Crystal, Symmetry, Method, Result
Ti4Rh2Zn3, C2/m, DFT-r2SCAN, ρ × λ (worst axis) 35.6 ×10⁻¹⁶ Ω m²
LaNiGe2, "Cmmm, orthorhombic", DFT-r2SCAN, ρ × λ (worst axis) 49.3 ×10⁻¹⁶ Ω m²
Sr3La4Se8, C2/m, r2SCAN+rVV10, ρ × λ (worst axis) 40.6 ×10⁻¹⁶ Ω m²
LaRhIrAl5, "Imm2, orthorhombic", DFT-r2SCAN, ρ × λ (worst axis) 23.1 ×10⁻¹⁶ Ω m²
SmCo2Si2, I4/mmm, DFT-r2SCAN, ρ × λ (worst axis) 18.5 ×10⁻¹⁶ Ω m²
CaCo2As2, "I4/mmm, tetragonal", DFT-r2SCAN, ρ × λ (worst axis) 16.2 ×10⁻¹⁶ Ω m²; spin polarization of the current 40 %
Ta8Rh, I4/mmm, DFT-r2SCAN, ρ × λ (worst axis) 14.9 ×10⁻¹⁶ Ω m²
MgMn4P2, "Cmmm, orthorhombic", DFT-r2SCAN, ρ × λ (worst axis) 290 ×10⁻¹⁶ Ω m²
AgZn2Ga4, "P1, triclinic", DFT-r2SCAN, ρ × λ (worst axis) 19.9 ×10⁻¹⁶ Ω m²
Ba2Ga5Ge3, "Ibam, orthorhombic", DFT-r2SCAN, ρ × λ (worst axis) 92.7 ×10⁻¹⁶ Ω m²
AgZr3S6, "R-3, rhombohedral", DFT-r2SCAN, ρ × λ (worst axis) 152 ×10⁻¹⁶ Ω m²
Rh4IrPt7, "P-3m1, trigonal", DFT-r2SCAN, ρ × λ (worst axis) 6.23 ×10⁻¹⁶ Ω m²
MnIn4SnSe8, R3m, r2SCAN+rVV10, ρ × λ (worst axis) 113 ×10⁻¹⁶ Ω m²; spin polarization of the current 47 %
Zn2Ga8Al3, "Cmmm, orthorhombic", DFT-r2SCAN, ρ × λ (worst axis) 10.7 ×10⁻¹⁶ Ω m²
Sc4CuC2Bi, "P-6m2, hexagonal", DFT-r2SCAN, ρ × λ (worst axis) 253 ×10⁻¹⁶ Ω m²; spin polarization of the current -2 %
Nb4AlC2As, "P-6m2, hexagonal", DFT-r2SCAN, ρ × λ (worst axis) 57.0 ×10⁻¹⁶ Ω m²
La5BiSb4, R-3m, r2SCAN+rVV10, ρ × λ (worst axis) 208 ×10⁻¹⁶ Ω m²
La3HfBi5, "P63/mcm, hexagonal", r2SCAN+rVV10, ρ × λ (worst axis) 73.2 ×10⁻¹⁶ Ω m²
La5AuGa4Al15, I4mm, DFT-r2SCAN, ρ × λ (worst axis) 23.6 ×10⁻¹⁶ Ω m²
CoPt2, "P-3m1, trigonal", DFT-r2SCAN, ρ × λ (worst axis) 40.7 ×10⁻¹⁶ Ω m²
Er3Ga5, "Pnma, orthorhombic", DFT-r2SCAN, ρ × λ (worst axis) 33.5 ×10⁻¹⁶ Ω m²
Mg5Rh4Cu, "P4/mmm, tetragonal", DFT-r2SCAN, ρ × λ (worst axis) 13.2 ×10⁻¹⁶ Ω m²
HfZr2Ga9, "P4/mmm, tetragonal", DFT-r2SCAN, ρ × λ (worst axis) 9.83 ×10⁻¹⁶ Ω m²
LaPt3Sn, "I4mm, tetragonal", DFT-r2SCAN, ρ × λ (worst axis) 18.0 ×10⁻¹⁶ Ω m²
CuIn4, "I4/mmm, tetragonal", DFT-r2SCAN, ρ × λ (worst axis) 14.6 ×10⁻¹⁶ Ω m²
YZrIn6, "P4/mmm, tetragonal", DFT-r2SCAN, ρ × λ (worst axis) 16.9 ×10⁻¹⁶ Ω m²
Ba4Ir2Ga3, C2/m, DFT-r2SCAN, ρ × λ (worst axis) 43.6 ×10⁻¹⁶ Ω m²; spin polarization of the current 16 %
Ce2Tc2Ge2C, "C2/m, monoclinic", DFT-r2SCAN, ρ × λ (worst axis) 55.4 ×10⁻¹⁶ Ω m²
TiPd5Ge, P4/mmm, DFT-r2SCAN, ρ × λ (worst axis) 33.5 ×10⁻¹⁶ Ω m²
Hf3NbGa2, "Cmmm, orthorhombic", DFT-r2SCAN, ρ × λ (worst axis) 21.3 ×10⁻¹⁶ Ω m²
BaPdCuSi, "R3m, rhombohedral", DFT-r2SCAN, ρ × λ (worst axis) 135 ×10⁻¹⁶ Ω m²
Y6CoRh2, "P21/c, monoclinic", DFT-r2SCAN, ρ × λ (worst axis) 39.5 ×10⁻¹⁶ Ω m²